{"formula": "rhombohedral Ag6SbPTe6", "sg": "R3m, #160", "xc": "r²SCAN", "cell volume V (hexagonal axes, Z = 3) [Å³]": 1208, "volume per atom [Å³]": 28.76}
{"formula": "monoclinic Na3Sb3O14As2", "sg": "P2_1/c, #14", "xc": "r²SCAN", "cell volume V [Å³]": 563.6, "number of atoms in the cell": 44}
{"formula": "monoclinic MoSr3O6", "sg": "P2_1/c, #14", "xc": "PBEsol", "cell volume V [Å³]": 290.3, "number of atoms in the cell": 20}
{"formula": "trigonal CaH2CdO2Cl2", "sg": "P3m1, #156", "xc": "LDA", "cell volume V (8 atoms) [Å³]": 115.9, "volume per atom [Å³]": 14.48}
{"formula": "rhombohedral ScSbSe2Te", "sg": "R3m, #160", "xc": "SevenNet-0+D3(BJ) (machine-learned potential)", "cell volume V (hexagonal axes, Z = 3) [Å³]": 397.1}
{"formula": "orthorhombic InSi2P", "sg": "Pmn2_1, #31", "xc": "r2SCANh", "cell volume V (8 atoms) [Å³]": 180.2}
{"formula": "hexagonal Bi2Sn2RbCs", "sg": "P-6m2, #187", "xc": "r2SCAN+rVV10", "cell volume V [Å³]": 248.5, "number of atoms in the cell": 6}
{"formula": "W2O3I4", "sg": "C2/m", "xc": "r2SCAN+D4", "cell volume V [Å³]": 936.0, "number of formula units Z": 4}
{"formula": "cubic AlIrRuZr", "sg": "F-43m, #216", "xc": "PET-OMat-S+D3(BJ) (machine-learned potential)", "cell volume V [Å³]": 244.2, "number of atoms in the cell": 16}
{"formula": "tetragonal Cu3NiLa2Si4", "sg": "P-4m2, #115", "xc": "r²SCAN", "cell volume V [Å³]": 168.2, "number of atoms in the cell": 10}
{"formula": "tetragonal HfZnLi2S4", "sg": "P-42m, #111", "xc": "BLYP", "cell volume V (Z = 1) [Å³]": 182.9, "volume per atom [Å³]": 22.86}
{"formula": "monoclinic lithium zirconium oxide", "xc": "rigid-ion Morse (force field)", "cell volume V (24 atoms) [Å³]": 242.3, "volume per atom [Å³]": 10.10}
{"formula": "L12 GaPt3", "sg": "Pm-3m, #221", "xc": "PBE", "cell volume V (4 atoms) [Å³]": 61.11, "volume per atom [Å³]": 15.28}
{"formula": "reidite (zirconium(IV) silicate)", "sg": "I4_1/a, #88", "xc": "PBEsol", "cell volume V (Z = 4) [Å³]": 235.0}
{"formula": "cubic Bi5Y3O12", "sg": "I-43m, #217", "xc": "r²SCAN", "cell volume V (80 atoms) [Å³]": 1327}
{"formula": "monoclinic Os2W", "sg": "P2_1/m, #11", "xc": "r²SCAN", "cell volume V [Å³]": 175.7, "number of atoms in the cell": 12}